Calculated properties

Ba2Mg2Sb3 (C2/m), +1% uniaxial strain along [001]
functional: HSE
maximum first-shell bond length around magnesium: 3.035 Å
mean lateral strain ε_lat: -0.215 %